| formula | symmetry | case | method | remark | result | measured |
|---|---|---|---|---|---|---|
| Au1 Ca1 Zn4 | Cmcm | - | DFT-r2SCAN | - | nearest-neighbour Zn–Zn distance 2.52 angstrom; nearest-neighbour bond length d(Au–Zn) 2.61 angstrom; nearest-neighbour bond length d(Ca–Zn) 3.00 angstrom | - |
| ordered MgSn0.5Si0.5As2 | I-4 | (001)-oriented surface, top layer half a layer of As, then MgSi, from the bulk band edges | DFT-HSE06 | - | conduction band minimum below the vacuum level 3.91 eV | - |
| B2 N3 Ni2 Sc3 | I4/mmm | - | DFT-r2SCAN | - | position of the reflectivity dip 650 nm; reflectance at the dip 24 % | - |
| Na3DyTm2S6 | C2/m | - | DFT-r2SCAN | - | hole effective mass along the b axis 0.69 m_0; m*h,a 0.70 m_0; effective mass of holes along c* 3.5 m_0 | - |
| Lu2 O7 Si2 | Fd-3m | - | HSE06+BSE | doubtful | binding energy of the lowest Q = 0 exciton 1.312 eV; EX (lowest bright state) 5.964 eV; index of refraction at 589 nm (excitons included) 1.941 | Lu2 O7 Si2 (C2/m): refractive index = 1.74 (Ce-doped) |
| P2 S1 Sc3 | Immm | (105)-oriented surface | DFT-PBEsol | - | vacuum work function 3.54 eV | - |
| MgO(100) deposited on InP(100) | - | - | r²SCAN+rVV10 | - | W_sep 0.694 J/m²; shortest nearest-neighbor distance across the interface 2.28 angstrom; interface dipole potential step ΔV -1.21 eV | - |
| Hf1 O7 Ru1 Ta1 | P2_1/c | - | r²SCAN+rVV10 | - | calculated minimum direct band gap 0.71 eV | - |
| BaSrAs2 | P-62m | - | HSE06 + spin-orbit coupling | - | Seebeck coefficient along a at zero doping and T = 600 K 218 μV K⁻¹; Seebeck coefficient along a at zero doping and T = 900 K 215 μV K⁻¹; intrinsic Seebeck coefficient along the c axis at 600 K -590 μV K⁻¹; intrinsic Seebeck coefficient along the c axis at 900 K -496 μV K⁻¹ | - |
| In3 Zn2 | - | thin (100)-oriented layer, approximately 11 Å thick, with Al on the outermost In sites | DFT-HSE06 | - | vacuum work function 4.31 eV | - |
| Br6 Cu1 Re1 | C2/m | - | r²SCAN+rVV10 | - | total magnetic moment per atom 0.00 μ_B/atom | - |
| Ga3 Sn1 Zn3 | P6_3/mmc | - | DFT-r2SCAN | - | calculated Eg 0.00 eV | - |